compound, symmetry, theory, unit-cell volume [Å³], number of formula units Z, volume per atom [Å³]
SiGe, P-6m2, r2SCAN meta-GGA, 170.5, 4, 21.31